Computed values

- MgHgSe2 (Cm): r2SCAN+rVV10 electron density of states mass 0.14 m_e, effective density of conduction states at 300 K 1.3e+18 per cm³, distance to the next conduction band 2.93 eV, hole mass 0.90 m_e, hole density of states mass 3.2 m_e, effective density of valence states at 300 K 1.4e+20 per cm³
- Mg3Hf3NiPd5 (Cmm2, No. 35), at 16 GPa: r2SCAN lowest optical phonon at the zone centre (negative if imaginary) 82.34 cm⁻¹